Simulation summary

1. rhombohedral Sb$_{4}$Se$_{3}$ (#166): r²SCAN+rVV10 mean on site force constant (Sb) 88 N/m, mean on site force constant (Se) 62 N/m
2. trigonal Ba$_{5}$Rh$_{2}$O$_{9}$ (#150): r²SCAN mean on site force constant (Ba) 95 N/m, mean on site force constant (Rh) 492 N/m, mean on site force constant (O) 124 N/m